Calculated properties

Zr2TiC3 [I4/mmm] | PBEsol | compression modulus: 239 GPa